According to PBEsol, Sr2CrGeO6 [Fm-3m] (remark: other calculations of this phase find no net moment) has a net magnetic moment of 2.0 μB/formula unit. According to r²SCAN+U, CrP3O9 [P2_1/c] (remark: the magnetic order is undecided) has a total magnetic moment of 0.00 μB/formula unit. At the r²SCAN+rVV10 level, the thallium magnesium neptunium selenide Tl2MgNpSe4 [P2/m] shows a total spin moment of 0.00 μB/formula unit. At the r²SCAN level, CsUSbO6 [Imma] shows a net moment of 0.00 μB/formula unit. According to r²SCAN, K2CdSnTe4 [I-42m] has a net moment of 0.00 μB/formula unit. At the r²SCAN level, Li2Mg3F8 [C2/m] shows a total spin moment of 0.00 μB per formula unit. At the r²SCAN level, the sodium mercury tin sulfide Na2HgSnS4 [Pmn2_1] shows a net moment per formula unit of 0.00 μB. According to r²SCAN+U, the titanium tantalum oxide TiTa2O3 [P4/mmm] has a net magnetic moment of 0.00 μB per formula unit. At the r²SCAN level, LaCe2Pd2Cu2Si4 [Immm] shows a magnetic moment of 0.00 μB per formula unit. According to PBEsol, the Rh-Co-Ni compound RhCo5Ni [R3m] (remark: another spin order may be lower) has a net magnetisation per formula unit of 9.5 Bohr magnetons. According to r²SCAN, the lanthanum vanadium germanide LaVGe [I4/mmm] has a magnetic moment of 0.00 μB/formula unit. At the r²SCAN+rVV10 level, the zinc ruthenium chloride Zn2RuCl6 [C2/m] shows a net magnetic moment of 0.00 μB/formula unit. At the HSE06 level, Mn2Fe4GeGa [Amm2] (remark: another spin order may be lower) shows a magnetic moment of 19.55 μB/formula unit. At the r²SCAN level, Li2BaPb [F-43m] shows a net magnetisation per formula unit of 0.00 Bohr magnetons. At the r²SCAN+rVV10 level, Cs3Sb2Br9 [P-3m1] shows a magnetic moment of 0.00 μB/formula unit. At the r²SCAN level, the Sc-Os-Ir compound Sc2OsIr [P4/mmm] shows a magnetic moment per formula unit of 0.00 μB. According to HSE06, the bismuth oxide Bi16O25 [I-42m] (remark: the magnetic order is undecided) has a total spin moment per formula unit of 2.00 μB. According to r²SCAN+rVV10, TmBO3 [Ama2] (remark: 4f moments left out) has a total magnetic moment of 0.00 μB/formula unit. At the r²SCAN level, PdMn7 [Fm-3m] (remark: doubtful: the cells may be in different spin or electronic states, so their differences needn't come from the stated change; another spin order may be lower) shows a total spin moment of 27.59 μB per formula unit. According to r²SCAN, Sc2Ge [Pnma] has a net magnetisation per formula unit of 0.00 Bohr magnetons. At the r²SCAN level, the lutetium tantalum oxide LuTa3O9 [Pnma] shows a total magnetic moment of 0.00 μB/formula unit. At the PBEsol+SOC level, RbMoPO5Cl [P4/nmm] (remark: other calculations of this phase find no net moment) shows a magnetic moment per formula unit of 1.00 μB. At the r²SCAN level, Co3C [Pnma] shows a magnetic moment of 3.93 μB/formula unit. At the r²SCAN level, La4AgC [C2/c] shows a total magnetic moment of 1.21 μB per formula unit. At the HSE06 level, the calcium titanium oxide CaTiO2 [P6_3/mmc] shows a total magnetic moment of 0.00 μB per formula unit. At the r²SCAN+U level, Ag3MnBr2F6 [C2/m] shows a total magnetic moment per formula unit of 2.25 μB. At the r²SCAN level, the rubidium copper molybdenum oxide RbCuMo2O8 [P-3] (remark: the magnetic order is undecided) shows a magnetic moment of 2.00 μB per formula unit. According to r²SCAN+U, the barium zinc nickel oxide Ba2ZnNiO5 [P-6m2] has a magnetic moment of 0.00 μB/formula unit. According to r²SCAN, the hafnium niobium boride HfNb2B4 [Immm] has a net magnetic moment of 0.00 μB per formula unit. According to PBE, the potassium chromium fluoride K4Cr3F12 [P4/mmm] has a total spin moment per formula unit of 10.00 μB. At the r²SCAN level, Mg4PtCu [I422] shows a total spin moment of 0.00 μB per formula unit. At the r²SCAN level, the barium copper nickel nitride Ba2CuNiN2 [P2_1/m] shows a net magnetic moment of 0.00 μB/formula unit.